compound & space group & case & theory & remark & result \\
\hline
Sr$_2$MgBiSb(1 3 0) & Cmc2$_1$, orthorhombic & outermost layer Sr, subsurface Mg, from the bulk band edges & HSE & - & surface ionization energy 3.37 eV \\
W2SeTe3 & Pmc21 & sheet, 1 layer & HSE & doubtful & surface ionization energy 4.93 eV \\
Ga$_2$TeSe & - & 2D sheet, two layers, turned 180°, Se over Te & HSEsol & doubtful & ionization energy 5.25 eV \\
cubic perovskite CsCdF3 & Pm-3m & (210) surface, ending in half a plane of CsF over CdF2, from the bulk band edges & HSE & - & surface ionization energy 7.48 eV \\
SnF$_4$(0 0 1) & I4/mmm, tetragonal & outermost layer half a layer of F, subsurface SnF$_2$, from the bulk band edges & HSE & - & surface ionization energy 12.58 eV \\
CsMnHP$_3$O$_{10}$(1 0 0) & C2, monoclinic & outermost layer half a layer of O, subsurface P, O, half a layer of O and O, from the bulk band edges & HSE & - & surface ionization energy 9.49 eV \\
CuGa$_5$Se$_8$(1 0 0) & C2, monoclinic & - & r²SCAN & - & surface ionization energy 5.54 eV \\
Ge$_3$Si$_{13}$($\bar{2}$ 1 1) & P1, triclinic & outermost layer GeSi$_7$, subsurface Ge$_2$Si$_6$, from the bulk band edges & HSE & - & surface ionization energy 5.34 eV \\